r2SCAN run on V3Mn2Al3 [Immm, #71] finished: atomisation energy per atom = 4.23 eV atom⁻¹, Fermi-level density of states = 0.43 per eV per atom, γ_band = 8.16 mJ/(mol K²), density ρ = 5.09 g/cm³
r2SCAN run on alpha-cerium sesquisulfide (Ce2S3) finished: atomisation energy per atom = 5.78 eV atom⁻¹, Fermi-level density of states = 0.19 per eV per atom, γ_band = 2.25 mJ/(mol K²), density ρ = 5.14 g/cm³; vs lab value: density 5.18 g/cm³ (α); Ce2S3 (phase not stated): cohesive energy 695.88 kcal/mol